{"formula": "OsMnGdH6", "sg": "F-43m", "case": "element: H", "xc": "r2SCAN, harmonic, at constant volume", "harmonic vibrational heat capacity at 298 K calculated with r2SCAN [J/(mol K)]": 122.4}